CaRuSi2 (space group P21/m) / r2SCAN / C44: 65.7 GPa / C55: 44.3 GPa / C66: 65.7 GPa / C15: -5.2 GPa / C25: 12.9 GPa / C35: -9.4 GPa